When UTa4C5 in R-3m is calculated with r²SCAN, the volume of the unit cell (hexagonal axes) is 353.1 Å³, the number of atoms in the cell is 30 and the volume per atom is 11.77 Å³.

When La₄S₅Se₃ in P1 is calculated with r²SCAN, the unit cell volume (12 atoms) is 292.6 Å³ and the volume per atom is 24.38 Å³.

We ran GGA-PBE on B₅N₂P₃ in Imm2 and found that its volume of the unit cell is 185.5 Å³, its number of atoms in the cell is 20 and its volume per atom is 9.273 Å³.

We ran r²SCAN on CNb₂P in P6₃/mmc and found that its unit cell volume is 109.3 Å³, its number of formula units Z is 2 and its volume per atom is 13.66 Å³.

We ran r²SCAN on In₃Pd₄ in R-3 and found that its volume of the conventional unit cell (hexagonal axes) is 719.9 Å³ and its number of atoms in the cell is 42.

We ran SCAN+rVV10 on NiSbSn in R-3m and found that its cell volume V (hexagonal axes, 18 atoms) is 366.8 Å³.

When HfSeSi in P4/nmm is calculated with LDA, the conventional cell volume is 103.4 Å³, the number of atoms in the cell is 6 and the volume per atom is 17.24 Å³.

We ran r2SCAN+rVV10 on F₄InY in C2/c and found that its conventional cell volume is 422.2 Å³ and its number of atoms in the cell is 24.

When Be₄GeLi₈Sn₃ in P-43m is calculated with TM (remark: doubtful: the cell isn't fully relaxed), the cell volume V is 217.0 Å³, the number of formula units Z is 1 and the volume per atom is 13.56 Å³.

We ran OFR2 on Br₃CdCl₃RbSb in P1 and found that its unit cell volume is 298.1 Å³, its number of formula units Z is 1 and its volume per atom is 33.12 Å³.

When La₃OY in Pm-3m is calculated with r²SCAN, the cell volume V is 140.0 Å³ and the number of atoms in the cell is 5.

When IrMn₃Ta₂ in P6₃/mmc is calculated with r²SCAN, the unit cell volume (Z = 2) is 173.2 Å³ and the volume per atom is 14.43 Å³.

We ran GGA-PBEsol on O₆Pb₂TaTi in Fm-3m and found that its conventional cell volume (40 atoms) is 506.8 Å³ and its volume per atom is 12.67 Å³.

When C₃Ta₂V in Immm is calculated with r²SCAN, the conventional cell volume is 126.4 Å³, the number of formula units Z is 2 and the volume per atom is 10.53 Å³.

We ran r²SCAN on CsNbS₄Ta in Cmm2 and found that its cell volume (28 atoms) is 693.8 Å³.

We ran r2SCAN+rVV10 on Al₃SiTe₂ in R3m and found that its cell volume (hexagonal axes) is 452.3 Å³ and its number of atoms in the cell is 18.

When OH2BrCl3 in Cm is calculated with optB86b-vdW, the volume of the conventional unit cell (Z = 2) is 282.1 Å³ and the volume per atom is 20.15 Å³.

When AuSnInSe3 in Cmcm is calculated with GGA-PBEsol, the volume of the conventional unit cell is 596.7 Å³ and the number of formula units Z is 4.

We ran r²SCAN on RuRh2Zn in I-4m2 and found that its unit cell volume (Z = 2) is 108.4 Å³.

We ran r2SCAN+rVV10 on MgGe2Bi2 in I4/mmm and found that its unit cell volume is 261.5 Å³, its number of atoms in the cell is 10 and its volume per atom is 26.15 Å³.

When CaCuSn in P4/nmm is calculated with r2SCAN+SOC, the conventional cell volume (6 atoms) is 139.2 Å³ and the volume per atom is 23.20 Å³.

When Al₂LaLiPt₂ in P-3m1 is calculated with HSE, the unit-cell volume is 113.4 Å³ and the number of atoms in the cell is 6.

When Co₂HgTi in Fm-3m is calculated with LDA, the unit cell volume (Z = 4) is 208.3 Å³ and the volume per atom is 13.02 Å³.

We ran r²SCAN on UNi2As2 in P4/nmm and found that its cell volume is 161.7 Å³, its number of formula units Z is 2 and its volume per atom is 16.17 Å³.